| Formula | Symmetry | System | Theory | Remark | Computed E_gap [eV] |
|---|---|---|---|---|---|
| orthorhombic PbSnTeSe | Pmm2, orthorhombic | under uniaxial strain of -1.5% in the [100] direction, other dimensions fixed | vdW-DF | doubtful: the gap is so narrow that the bands may be crossed or inverted | 0.13 |
| tetragonal MgB4O6F2 | P4_12_12, tetragonal | - | DFT-HSE06 | - | 8.44 |
| monoclinic Nd2(XeF2)5(AsF6)6 | C2/m, monoclinic | - | DFT-HSE06 | 4f levels left out | 4.83 |
| monoclinic KLiO2 | C2/m, monoclinic | - | DFT-HSE06 | - | 4.46 |
| tetragonal AuPdSn | P4/nmm, tetragonal | lattice fixed to that of AuInSn | DFT-HSE06 | - | 0.00 |
| Yb2GeSe4 | P21/m | - | r2SCAN+rVV10 | - | 0.00 |
| C21H13NOS2 | P-1 | - | DFT-HSE06 | - | 2.03 |
| triclinic C12H8N2Te4 | P-1, triclinic | ε_biax = -1% in the (001) plane | r2SCAN+D3(BJ) | - | 0.00 |
| rhombohedral MgZrAs2 | R-3m, rhombohedral | - | DFT-HSE06 | - | 0.00 |
| orthorhombic NaScNp2O8 | Cmmm, orthorhombic | - | DFT-HSE06 | - | 3.13 |
| tetragonal yttrium digermanate | - | - | HSEsol | - | 5.91 |
| tetragonal Na8BeAl4Si7O24Cl2 | P-4, tetragonal | - | DFT-HSE06 | - | 6.15 |
| cubic Rb2LiScF6 | Fm-3m, cubic | - | GW (G₀W₀@HSE06) | - | 11.86 |
| orthorhombic K3InBi2 | Ibam, orthorhombic | - | DFT-HSE06 | - | 0.74 |
| monoclinic MnInBr2Cl | P2_1/m, monoclinic | - | DFT-HSE06 | - | 3.54 |
| K3AsS4 | I-43m | - | DFT-HSE06 | - | 3.33 |
| tetragonal CaAu2Te2 | I4_1/amd, tetragonal | - | DFT-HSE06 | - | 1.83 |
| orthorhombic zinc phosphinate (Zn(H2PO2)2) | Pmma, orthorhombic | - | r2SCAN+rVV10 | - | 4.64 |
| monoclinic In5IBr4 | C2/m, monoclinic | - | DFT-HSE06 | - | 1.26 |
| orthorhombic CaNi2Zn10 | Fmmm, orthorhombic | - | DFT-r2SCAN | - | 0.00 |
| rhombohedral Li2NbI6 | R-3, rhombohedral | - | r2SCAN+rVV10 | - | 0.19 |
| PbGe2Te3 | Cm | - | HSE12 | - | 1.02 |
| monoclinic yttrium dioxycarbonate (Y2O2(CO3)) | C2/c, monoclinic | - | DFT-HSE06 | - | 6.16 |
| La3IrTe2 | Fddd | - | DFT-HSE06 | - | 0.00 |
| Ti3NbIr | P-1 | - | DFT-r2SCAN | - | 0.00 |
| HXeF | R3m | - | DFT-HSE06 | - | 5.32 |
| triclinic C10H18Br2N4Se2Sn | P-1, triclinic | - | HSE06+D3(BJ) | - | 4.37 |
| tetragonal In2Al2PAs3 | P-4m2, tetragonal | ε_biax = +1% in the (110) plane | DFT-HSE06 | - | 1.53 |
| Li3Cu3Ta2S8 | I222 | - | DFT-HSE06 | - | 3.16 |
| cubic Sr2CoTaO6 | Fm-3m, cubic | - | DFT-HSE06 | - | 3.97 |
| dehydroxylated pyrophyllite (Al2Si4O11) | - | - | evGW0@r2SCAN | - | 7.83 |
| monoclinic CaRuSiO5 | C2/c, monoclinic | - | DFT-r2SCAN | - | 0.28 |